* Cd3HgZn2Se6 (space group Cm, #8): Stillinger-Weber (force field) volume of the unit cell (Z = 2) 624.5 Å³
* A15 trivanadium silicide: PBEsol conventional cell volume (Z = 2) 100.4 Å³
* V3P (space group Pm-3n): r²SCAN volume of the unit cell (8 atoms) 97.64 Å³
* BaHfS3 (space group Pnma): r²SCAN volume of the conventional unit cell 493.0 Å³, number of atoms in the cell 20